First-principles data

AlInP2 (001) [zincblende (100)] covered by ZnSiAs2 (100), lattice match 4 / r2SCAN+rVV10 with dielectric-dependent hybrid r2SCAN band edges (remark: not checked against measurements) / valence band offset of ZnSiAs2 with respect to AlInP2 0.61 eV / conduction band offset of ZnSiAs2 with respect to AlInP2 0.01 eV